First-principles data

AlNbO4 (space group P2/c, No. 13), T = 600 K by r²SCAN → force from third-order IFCs as % of that from second-order IFCs at classical thermal displacements 17, percentage share of four-phonon interactions in the scattering of heat-conducting phonons 7, percent of lattice heat conduction due to interband phonon tunneling 18
Ca8N4S (space group F-43m, No. 216), T = 300 K by r²SCAN → force from third-order IFCs as % of that from second-order IFCs at classical thermal displacements 20, percentage share of four-phonon interactions in the scattering of heat-conducting phonons 4, percent of lattice heat conduction due to interband phonon tunneling 11
CuAlGeSe4 (space group I-4, No. 82), T = 600 K by r²SCAN → force from third-order IFCs as % of that from second-order IFCs at classical thermal displacements 26, percentage share of four-phonon interactions in the scattering of heat-conducting phonons 16, percent of lattice heat conduction due to interband phonon tunneling 3
WAl12 (space group Im-3), at 600 K by r²SCAN → force from third-order IFCs as % of that from second-order IFCs at classical thermal displacements 25, percentage share of four-phonon interactions in the scattering of heat-conducting phonons 10, percent of lattice heat conduction due to interband phonon tunneling 18
MAX-phase Ti2GaN, T = 600 K by r²SCAN → force from third-order IFCs as % of that from second-order IFCs at classical thermal displacements 19, percentage share of four-phonon interactions in the scattering of heat-conducting phonons 10, percent of lattice heat conduction due to interband phonon tunneling 1
Sc4GeTe4 (space group C2/m, No. 12), T = 600 K by r²SCAN+rVV10 → force from third-order IFCs as % of that from second-order IFCs at classical thermal displacements 26, percentage share of four-phonon interactions in the scattering of heat-conducting phonons 9, percent of lattice heat conduction due to interband phonon tunneling 7
CaCuAs (space group P63/mmc), at 600 K by r²SCAN → force from third-order IFCs as % of that from second-order IFCs at classical thermal displacements 29, percentage share of four-phonon interactions in the scattering of heat-conducting phonons 15, percent of lattice heat conduction due to interband phonon tunneling 6
La5Y3O12 (space group I212121, No. 24), T = 300 K by r²SCAN → force from third-order IFCs as % of that from second-order IFCs at classical thermal displacements 15, percentage share of four-phonon interactions in the scattering of heat-conducting phonons 2, percent of lattice heat conduction due to interband phonon tunneling 10
MoO2Te (space group P-1), at 300 K by r²SCAN+U → force from third-order IFCs as % of that from second-order IFCs at classical thermal displacements 18, percentage share of four-phonon interactions in the scattering of heat-conducting phonons 12, percent of lattice heat conduction due to interband phonon tunneling 2
Ca2BiVO6 (space group Cmc21, No. 36), T = 300 K by r²SCAN → force from third-order IFCs as % of that from second-order IFCs at classical thermal displacements 15, percentage share of four-phonon interactions in the scattering of heat-conducting phonons 15, percent of lattice heat conduction due to interband phonon tunneling 23
Ba3TeSe2 (space group P-3m1), at 600 K by r²SCAN+rVV10 → force from third-order IFCs as % of that from second-order IFCs at classical thermal displacements 29, percentage share of four-phonon interactions in the scattering of heat-conducting phonons 23, percent of lattice heat conduction due to interband phonon tunneling 6
Be2Sn2As3P (space group C2), at 300 K by r²SCAN → force from third-order IFCs as % of that from second-order IFCs at classical thermal displacements 16, percentage share of four-phonon interactions in the scattering of heat-conducting phonons 6, percent of lattice heat conduction due to interband phonon tunneling 0.00
Ba2CoSi2O7 (space group C2/c, No. 15), T = 300 K by r²SCAN+U → force from third-order IFCs as % of that from second-order IFCs at classical thermal displacements 15, percentage share of four-phonon interactions in the scattering of heat-conducting phonons 7, percent of lattice heat conduction due to interband phonon tunneling 11
Co4MnS8 (space group C2/m, No. 12), T = 600 K by r²SCAN → force from third-order IFCs as % of that from second-order IFCs at classical thermal displacements 23, percentage share of four-phonon interactions in the scattering of heat-conducting phonons 8, percent of lattice heat conduction due to interband phonon tunneling 7
CsDyS2 (space group R-3m), at 300 K by r²SCAN+rVV10 → force from third-order IFCs as % of that from second-order IFCs at classical thermal displacements 20, percentage share of four-phonon interactions in the scattering of heat-conducting phonons 13, percent of lattice heat conduction due to interband phonon tunneling 2
LiNdTiO4 (space group P4/nmm), at 600 K by r²SCAN → force from third-order IFCs as % of that from second-order IFCs at classical thermal displacements 20, percentage share of four-phonon interactions in the scattering of heat-conducting phonons 20, percent of lattice heat conduction due to interband phonon tunneling 30
clinopyroxene ZnSiO3 (space group C2/c, No. 15), T = 600 K by r²SCAN → force from third-order IFCs as % of that from second-order IFCs at classical thermal displacements 19, percentage share of four-phonon interactions in the scattering of heat-conducting phonons 25, percent of lattice heat conduction due to interband phonon tunneling 37
BaMn2FeSi2O9 (space group C2, No. 5), T = 300 K by r²SCAN+U → force from third-order IFCs as % of that from second-order IFCs at classical thermal displacements 15, percentage share of four-phonon interactions in the scattering of heat-conducting phonons 22, percent of lattice heat conduction due to interband phonon tunneling 45
Cu2NiSnO4 (space group P2/m, No. 10), T = 300 K by r²SCAN+U → force from third-order IFCs as % of that from second-order IFCs at classical thermal displacements 17, percentage share of four-phonon interactions in the scattering of heat-conducting phonons 17, percent of lattice heat conduction due to interband phonon tunneling 1
Ba3LaS4 (space group P2/c), at 300 K by r²SCAN+rVV10 → force from third-order IFCs as % of that from second-order IFCs at classical thermal displacements 19, percentage share of four-phonon interactions in the scattering of heat-conducting phonons 12, percent of lattice heat conduction due to interband phonon tunneling 2
YAgTe2 (space group P3m1, No. 156), T = 300 K by r²SCAN+rVV10 → force from third-order IFCs as % of that from second-order IFCs at classical thermal displacements 24, percentage share of four-phonon interactions in the scattering of heat-conducting phonons 25, percent of lattice heat conduction due to interband phonon tunneling 13
Cs6K3GaSb4 (space group P63/mmc, No. 194), T = 300 K by r²SCAN+rVV10 → force from third-order IFCs as % of that from second-order IFCs at classical thermal displacements 28, percentage share of four-phonon interactions in the scattering of heat-conducting phonons 13, percent of lattice heat conduction due to interband phonon tunneling 22
CuAlCr4Se8 (space group F-43m, No. 216), T = 600 K by r²SCAN → force from third-order IFCs as % of that from second-order IFCs at classical thermal displacements 24, percentage share of four-phonon interactions in the scattering of heat-conducting phonons 10, percent of lattice heat conduction due to interband phonon tunneling 5
double perovskite La2MgGeO6, T = 600 K by r²SCAN → force from third-order IFCs as % of that from second-order IFCs at classical thermal displacements 19, percentage share of four-phonon interactions in the scattering of heat-conducting phonons 24, percent of lattice heat conduction due to interband phonon tunneling 35